Calculated properties

Calculations on DyErAg2Te4 (Cmm2, orthorhombic) with r2SCAN+rVV10 (remark: 4f levels left out) yield a ΔE_hull of 0.0 meV per atom, a ρ of 7.61 g/cc and a heat of formation with spin-orbit effects included of -1.055 eV atom⁻¹.
Calculations on VMo2S4 (C2/c, monoclinic) with r2SCAN yield a ΔE_hull of 8 meV per atom, a cohesive energy of the solid of 4.96 eV atom⁻¹ and a ρ of 5.31 g/cc.
Calculations on C20H15NS (P21) with r2SCAN+rVV10 yield a ΔE_hull of 179 meV per atom, a cohesive energy of the solid of 5.30 eV atom⁻¹ and a ρ of 1.37 g/cc.
Calculations on Ca2CmNbO6 (Pc, monoclinic) with r2SCAN yield a ΔE_hull of 1 meV per atom, a cohesive energy of the solid of 6.45 eV atom⁻¹, a ρ of 6.43 g/cc, a M_tot of 0.00 μB per formula unit and a heat of formation with spin-orbit effects included of -3.300 eV atom⁻¹.
Calculations on CaSn4Se6 (P1, triclinic) with r2SCAN+rVV10 yield a ΔE_hull of 118 meV per atom, a cohesive energy of the solid of 3.62 eV atom⁻¹, a ρ of 5.24 g/cc and a heat of formation with spin-orbit effects included of -0.682 eV atom⁻¹.
Calculations on CeY2PuO8 (Pmmm, orthorhombic) with r2SCAN+U yield a ΔE_hull of 65 meV per atom and a ρ of 7.51 g/cc.
With r2SCAN, we obtain for Ba3CaLa2Cu6O13 (Cm, monoclinic) a ΔE_hull of 34 meV per atom, a cohesive energy of the solid of 5.11 eV atom⁻¹ and a ρ of 6.15 g/cc.
With r2SCAN+U, we obtain for SmCoB5O10 (P21/c, monoclinic) (remark: 4f levels left out) a ΔE_hull of 0.0 meV per atom, a ρ of 4.56 g/cc and a net magnetic moment excluding 4f moments of 3 μB per formula unit.
Calculations on Na3YNp2Se6 (C2/m, monoclinic) with r2SCAN+rVV10 yield a ΔE_hull of 1 meV per atom, a cohesive energy of the solid of 4.63 eV atom⁻¹, a ρ of 5.85 g/cc and a heat of formation with spin-orbit effects included of -1.756 eV atom⁻¹.
Calculations on CuZn2GaS4 (I-42m) with r2SCAN yield a ΔE_hull of 3 meV per atom, a cohesive energy of the solid of 3.53 eV atom⁻¹ and a ρ of 4.27 g/cc.
With r2SCAN+rVV10, we obtain for KNaLiBr3 (P21/m, monoclinic) a ΔE_hull of 33 meV per atom, a cohesive energy of the solid of 3.16 eV atom⁻¹ and a ρ of 2.97 g/cc.
Calculations on Sr2GeCl6 (P21/c, monoclinic) with r2SCAN+rVV10 yield a ΔE_hull of 46 meV per atom, a cohesive energy of the solid of 3.99 eV atom⁻¹ and a ρ of 3.27 g/cc.
With r2SCAN+rVV10, we obtain for Li4RaBi2 (R-3m, rhombohedral) a ΔE_hull of 0.0 meV per atom, a cohesive energy of the solid of 2.67 eV atom⁻¹, a ρ of 5.94 g/cc and a heat of formation with spin-orbit effects included of -0.757 eV atom⁻¹.
With r2SCAN, we obtain for Na6BeO4 (P63mc) a ΔE_hull of 26 meV per atom, a cohesive energy of the solid of 3.63 eV atom⁻¹ and a ρ of 2.75 g/cc.
Calculations on PdPtS2 (Pmmm, orthorhombic) with r2SCAN yield a ΔE_hull of 3 meV per atom, a cohesive energy of the solid of 4.43 eV atom⁻¹, a ρ of 8.08 g/cc and a heat of formation with spin-orbit effects included of -0.490 eV atom⁻¹.
Calculations on wurtz-kesterite Li2ZnGeSe4 with r2SCAN yield a ΔE_hull of 0.0 meV per atom, a cohesive energy of the solid of 3.24 eV atom⁻¹ and a ρ of 4.14 g/cc. Experiment gives Li2ZnGeSe4 (Pc) a density of 4.193 g/cm³ (monoclinic, calculated from X-ray cell).
With r2SCAN+U, we obtain for pyroxmangite (manganese metasilicate) (P-1, triclinic) a ΔE_hull of 0.0 meV per atom and a ρ of 3.75 g/cc. Experiment gives MnSiO3 (rhodonite, P-1) a density of 3.6 g/cm³.
Calculations on indium(III) bromide (C2/m, monoclinic) with r2SCAN+rVV10 yield a ΔE_hull of 0.0 meV per atom, a cohesive energy of the solid of 2.78 eV atom⁻¹ and a ρ of 4.76 g/cc. As measured, it has a cohesive energy of 2.59 eV per atom (heats of formation) and a density of 4.74 g/cm³ (monoclinic).
With r2SCAN+U, we obtain for Ag2CuP2O7 (C2/c, monoclinic) a ΔE_hull of 0.0 meV per atom and a ρ of 4.66 g/cc.
Calculations on BaH2Br4 (Fdd2, orthorhombic) with r2SCAN+rVV10 yield a ΔE_hull of 58 meV per atom, a cohesive energy of the solid of 3.02 eV atom⁻¹ and a ρ of 4.04 g/cc.
With r2SCAN, we obtain for FrZnGaF6 (Imma) a ΔE_hull of 0.0 meV per atom, a ρ of 5.64 g/cc and a heat of formation with spin-orbit effects included of -2.897 eV atom⁻¹.
Calculations on C6H2O2Cl4·3H2O (P-1, triclinic) with r2SCAN+rVV10 yield a ΔE_hull of 156 meV per atom, a cohesive energy of the solid of 4.32 eV atom⁻¹ and a ρ of 1.96 g/cc.
With r2SCAN, we obtain for Ca4Ta2O9 (P63/m, hexagonal) a ΔE_hull of 34 meV per atom, a cohesive energy of the solid of 6.63 eV atom⁻¹, a ρ of 5.32 g/cc and a heat of formation with spin-orbit effects included of -3.307 eV atom⁻¹.
With r2SCAN+U, we obtain for Sr2AlUO6 (Fm-3m) a ΔE_hull of 25 meV per atom and a ρ of 6.75 g/cc.
Calculations on SmBiO4 (C2/c, monoclinic) with r2SCAN (remark: 4f levels left out) yield a ΔE_hull of 7 meV per atom, a ρ of 8.48 g/cc and a heat of formation with spin-orbit effects included of -2.106 eV atom⁻¹.
With r2SCAN, we obtain for RbCeRuH6 (F-43m, cubic) a ΔE_hull of 24 meV per atom, a cohesive energy of the solid of 3.21 eV atom⁻¹ and a ρ of 4.94 g/cc.
With r2SCAN+U, we obtain for CuMg14CoO16 (Pmmm, orthorhombic) a ΔE_hull of 17 meV per atom and a ρ of 4.00 g/cc.
With r2SCAN+U, we obtain for AgCuF3 (P21/c) a ΔE_hull of 0.0 meV per atom and a ρ of 6.01 g/cc.
With r2SCAN+rVV10, we obtain for Pd2Te3 (Pmmn, orthorhombic) a ΔE_hull of 93 meV per atom, a cohesive energy of the solid of 3.55 eV atom⁻¹, a ρ of 6.92 g/cc and a heat of formation with spin-orbit effects included of -0.258 eV atom⁻¹.
With r2SCAN+rVV10, we obtain for Cs3Sm2HoTe6 (C2/m, monoclinic) (remark: 4f levels left out) a ΔE_hull of 2 meV per atom, a ρ of 5.71 g/cc and a heat of formation with spin-orbit effects included of -1.657 eV atom⁻¹.
With r2SCAN+rVV10, we obtain for GaICl6 (P21) a ΔE_hull of 0.0 meV per atom, a cohesive energy of the solid of 2.42 eV atom⁻¹, a ρ of 2.99 g/cc and a heat of formation with spin-orbit effects included of -0.882 eV atom⁻¹.
Calculations on Sr4GeAs4 (P-43n) with r2SCAN+rVV10 yield a ΔE_hull of 0.0 meV per atom, a cohesive energy of the solid of 3.87 eV atom⁻¹ and a ρ of 4.59 g/cc.